DFT results

crystal	symmetry	theory	remark	result
Sn<sub>2</sub>BiNaTe<sub>4</sub>	Cmmm	r2SCAN+rVV10	-	magnetic moment 0.00 μB/formula unit
Co<sub>2</sub>BaO<sub>4</sub>	P2<sub>1</sub>	r2SCAN+U	-	magnetic moment 0.00 μB per formula unit
FeBi<sub>3</sub>Sr<sub>2</sub>O<sub>12</sub>	C2/m	r2SCAN	-	magnetic moment 0.00 μB per formula unit
strontium manganese trioxide	R-3m	r2SCAN+U	the magnetic order is undecided	net moment 0.00 μB/formula unit